InPuCl5 (space group C2/c) was studied in r2SCAN+rVV10, where its net magnetic moment equals 0.6 μB/atom.
Within r2SCAN+rVV10, bilayer Pt2TlSe3 (remark: this method failed a lab check: normal stiffness) is found to have a normal stiffness of 68.1 GPa/nm.
An In-on-Sn substitution (In_Sn) in Ba3HfSn2O9 (space group P-3m1) (1 of 6 replaced) was studied in GGA-PBEsol (remark: doubtful), where its net spin moment of the cell equals 0.983 μB.
La2Mg3Ni2Ga (space group Cm) was studied in r²SCAN, where its elastic constant (C44) equals 54.7 GPa, its elastic constant (C55) equals 36.6 GPa, its elastic constant (C66) equals 24.1 GPa, its elastic constant (C15) equals -2.5 GPa, its elastic constant (C25) equals 3.1 GPa and its elastic constant (C35) equals -2.0 GPa.